Task: estimate the GFN1-xTB (tight binding) result for Al3As2P (Imm2).
Answer: cell volume 258.1 Å³ and number of formula units Z 2

Q: What does SevenNet-l3i5 (machine-learned potential) give for Ti5Co4Ag (P4/mmm)?
A: The unit-cell volume is 139.7 Å³ and the number of formula units Z is 1.

Task: estimate the r2SCAN result for Ge2Se3Zn (Pmmn).
Answer: cell volume 297.7 Å³ and number of atoms in the cell 12

Task: estimate the r2SCAN result for Al10CuPtTi3 (P4/mmm).
Answer: unit cell volume 233.8 Å³, number of atoms in the cell 15 and volume per atom 15.59 Å³

Q: What does r2SCAN+rVV10 give for Cs3CdPu2S6 (C2/m)?
A: The volume of the conventional unit cell is 692.6 Å³, the number of formula units Z is 2 and the volume per atom is 28.86 Å³.

Q: What does HSE06 give for GaLiO6Si2 clinopyroxene (C2/c)?
A: The volume of the conventional unit cell (40 atoms) is 408.4 Å³ and the volume per atom is 10.21 Å³.

Q: What does PBE give for CdS4Zn3 (P3m1)?
A: The conventional cell volume is 172.5 Å³, the number of formula units Z is 1 and the volume per atom is 21.56 Å³.

Q: What does N12 give for Ge2Se5Sn4Te (P3m1)?
A: The unit cell volume is 318.2 Å³, the number of formula units Z is 1 and the volume per atom is 26.52 Å³.

Q: What does AM05 give for L12 TiAl3 (Pm-3m)?
A: The conventional cell volume (4 atoms) is 61.50 Å³.

Q: What does r2SCAN+rVV10 give for AsCu3Te4 (I-42m)?
A: The unit cell volume is 417.1 Å³ and the number of atoms in the cell is 16.

Task: estimate the SCAN+rVV10 result for BiPdRh (P4/nmm).
Answer: conventional cell volume 110.5 Å³ and number of formula units Z 2

Q: What does r2SCAN give for PoSSr2 (P4/mmm)?
A: The unit cell volume (Z = 1) is 137.2 Å³.